First-principles data

Task: estimate the r2SCAN with spin–orbit coupling result for holes in monoclinic RbTaO3 (C2/m) (remark: The holes are so heavy that they may hop rather than move in bands, which the calculation assumes).
Answer: highest power factor over relaxation time (300 K) 4.9 ×10¹⁰ W/(m K² s), highest power factor over relaxation time (600 K) 5.1 ×10¹⁰ W/(m K² s) and highest power factor over relaxation time (900 K) 6.3 ×10¹⁰ W/(m K² s)